[r2SCAN meta-GGA] VPt2Al3 (R-3m, No. 166) (remark: the magnetic order is undecided): net magnetic moment = 0.81 μB/formula unit